Calculated properties

## tetragonal CuAlS2(101)/tetragonal CuGaS2(101) heterojunction, fit 2
r²SCAN+rVV10 with HSE06 band edges results
remark: not checked against measurements
valence offset (film less substrate): -0.30 eV
conduction offset (film less substrate): 0.65 eV

## Au2CuSn [Fm-3m]
LAK results
calculated band gap: 0.00 eV